DFT results

r2SCAN+rVV10 predicts that RbVO3 (Pbcm, orthorhombic) has a ρ of 3.68 g/cm3 and a cohesive energy per atom of 5.44 eV atom⁻¹. r2SCAN+rVV10 predicts that PtI2 (C2/m, monoclinic) has a ρ of 7.40 g/cm3 and a cohesive energy per atom of 3.13 eV atom⁻¹. Experiment gives PtI2 (P21/c) a density of 7.65 g/cm³. Experiment gives PtI2 (phase not stated) a cohesive energy of 2.87 eV per atom (heats of formation). r²SCAN gives Zr2ReCo3 (C2/m) a ρ of 10.13 g/cm3, a cohesive energy per atom of 5.74 eV atom⁻¹ and a N(EF) of 0.73 per eV per atom. r²SCAN predicts that BaCoF6 (R-3m, rhombohedral) has a ρ of 4.76 g/cm3, a formation energy with respect to competing phases of -147 meV/atom and a cohesive energy per atom of 4.38 eV atom⁻¹. r²SCAN gives NaFeSiF7 (Imma, orthorhombic) a ρ of 2.98 g/cm3 and a cohesive energy per atom of 4.71 eV atom⁻¹. r2SCAN+rVV10 predicts that TbBiTe3 (R3m, rhombohedral) has a ρ of 7.21 g/cm3 and a formation energy with respect to competing phases of 25 meV/atom. r²SCAN predicts that Li4Sn5Bi3 (R3m) has a ρ of 6.31 g/cm3, a cohesive energy per atom of 2.68 eV atom⁻¹ and a N(EF) of 0.14 per eV per atom. r²SCAN gives K3SbO4 (P2/c, monoclinic) a ρ of 3.88 g/cm3, a formation energy with respect to competing phases of 37 meV/atom and a cohesive energy per atom of 3.76 eV atom⁻¹. r²SCAN gives Li3OsO4 (P2/c, monoclinic) a ρ of 6.33 g/cm3 and a cohesive energy per atom of 4.82 eV atom⁻¹. r²SCAN gives Ba4Cu3ReO12 (R-3m, rhombohedral) a ρ of 6.95 g/cm3, a formation energy with respect to competing phases of 52 meV/atom and a cohesive energy per atom of 5.02 eV atom⁻¹. GGA-PBE gives La2CoNiZn2 (Pmc21) a ρ of 7.40 g/cm3, a formation energy with respect to competing phases of 22 meV/atom, a cohesive energy per atom of 3.69 eV atom⁻¹ and a N(EF) of 0.80 per eV per atom. r²SCAN gives SrGeO3 (Pm-3m) a ρ of 6.29 g/cm3, a formation energy with respect to competing phases of 84 meV/atom and a cohesive energy per atom of 5.28 eV atom⁻¹. When SrGeO3 (triclinic, P-1) is measured, the density is 4.47 g/cm³ (direct density measurement). r²SCAN gives BaGaGeH (P3m1, trigonal) a ρ of 5.47 g/cm3, a formation energy with respect to competing phases of -32 meV/atom and a cohesive energy per atom of 3.39 eV atom⁻¹. r²SCAN predicts that Sr7Ge2Te2S7 (Pmn2_1, orthorhombic) has a ρ of 4.13 g/cm3, a formation energy with respect to competing phases of 20 meV/atom, a cohesive energy per atom of 4.44 eV atom⁻¹ and a N(EF) of 0.00 per eV per atom. r²SCAN gives LiZn4As3 (R-3m, rhombohedral) a ρ of 5.38 g/cm3, a formation energy with respect to competing phases of 29 meV/atom and a cohesive energy per atom of 2.35 eV atom⁻¹. GGA-PBE predicts that EuAuCl (Pnma) has a ρ of 8.11 g/cm3, a formation energy with respect to competing phases of 178 meV/atom and a cohesive energy per atom of 3.56 eV atom⁻¹.